{"compound": "BaAl2Te4", "space_group": "I4/m", "method": "r2SCAN+rVV10", "Al NQCC (absolute value) [MHz]": 0.059, "highest zero-field quadrupole resonance frequency of the Al nuclei [MHz]": 0.018, "main component Vzz of the EFG tensor at Te [×10²¹ V/m²]": -23.5, "Te quadrupolar asymmetry parameter ηQ": 0.06}
{"compound": "RbCuVCl6", "space_group": "C2", "method": "r2SCAN+U+rVV10", "Cu NQCC (absolute value) [MHz]": 76.8, "highest zero-field quadrupole resonance frequency of the Cu nuclei [MHz]": 38.4, "main component Vzz of the EFG tensor at V [×10²¹ V/m²]": -8.32, "V quadrupolar asymmetry parameter ηQ": 0.28, "V NQCC (absolute value) [MHz]": 10.5, "highest zero-field quadrupole resonance frequency of the V nuclei [MHz]": 2.23}
{"compound": "CoPtGeAs", "space_group": "P3m1", "method": "r2SCAN", "Ge NQCC (absolute value) [MHz]": 22.6, "highest zero-field quadrupole resonance frequency of the Ge nuclei [MHz]": 3.76, "main component Vzz of the EFG tensor at As [×10²¹ V/m²]": 7.03, "As quadrupolar asymmetry parameter ηQ": 0.03, "As NQCC (absolute value) [MHz]": 52.9, "highest zero-field quadrupole resonance frequency of the As nuclei [MHz]": 26.5}
{"compound": "SrPdAgSn2", "space_group": "I-4m2", "method": "r2SCAN", "Pd NQCC (absolute value) [MHz]": 15.4, "highest zero-field quadrupole resonance frequency of the Pd nuclei [MHz]": 4.61, "main component Vzz of the EFG tensor at Ag [×10²¹ V/m²]": 1.23, "Ag quadrupolar asymmetry parameter ηQ": 0.00, "main component Vzz of the EFG tensor at Sn [×10²¹ V/m²]": 9.52, "Sn quadrupolar asymmetry parameter ηQ": 0.12}
{"compound": "ZrTaSn", "space_group": "P4/nmm", "method": "r2SCAN", "Ta NQCC (absolute value) [MHz]": 668, "highest zero-field quadrupole resonance frequency of the Ta nuclei [MHz]": 143, "main component Vzz of the EFG tensor at Sn [×10²¹ V/m²]": -4.06, "Sn quadrupolar asymmetry parameter ηQ": 0.00}
{"compound": "C20H12CuN2O4", "space_group": "C2/c", "method": "r2SCAN+rVV10", "Cu NQCC (absolute value) [MHz]": 23.2, "highest zero-field quadrupole resonance frequency of the Cu nuclei [MHz]": 11.6}
{"compound": "ScZrPTe", "space_group": "R3m", "method": "r2SCAN", "Zr NQCC (absolute value) [MHz]": 2.45, "highest zero-field quadrupole resonance frequency of the Zr nuclei [MHz]": 0.734, "main component Vzz of the EFG tensor at P [×10²¹ V/m²]": 0.37, "P quadrupolar asymmetry parameter ηQ": 0.00, "main component Vzz of the EFG tensor at Te [×10²¹ V/m²]": 6.54, "Te quadrupolar asymmetry parameter ηQ": 0.00}
{"compound": "NaBaH", "space_group": "P4/nmm", "method": "r2SCAN+rVV10", "Ba NQCC (absolute value) [MHz]": 6.81, "highest zero-field quadrupole resonance frequency of the Ba nuclei [MHz]": 3.40, "main component Vzz of the EFG tensor at H [×10²¹ V/m²]": -0.04, "H quadrupolar asymmetry parameter ηQ": 0.00, "H NQCC (absolute value) [MHz]": 0.0029, "highest zero-field quadrupole resonance frequency of the H nuclei [MHz]": 0.0022}
{"compound": "PuIBrCl", "space_group": "Imm2", "method": "r2SCAN+rVV10", "Br NQCC (absolute value) [MHz]": 83.7, "highest zero-field quadrupole resonance frequency of the Br nuclei [MHz]": 43.1, "main component Vzz of the EFG tensor at Cl [×10²¹ V/m²]": 5.29, "Cl quadrupolar asymmetry parameter ηQ": 0.11, "Cl NQCC (absolute value) [MHz]": 10.5, "highest zero-field quadrupole resonance frequency of the Cl nuclei [MHz]": 5.24}
{"compound": "Ba2Pt4ZnGe3", "space_group": "P-4m2", "method": "r2SCAN", "Zn NQCC (absolute value) [MHz]": 10.8, "highest zero-field quadrupole resonance frequency of the Zn nuclei [MHz]": 3.25}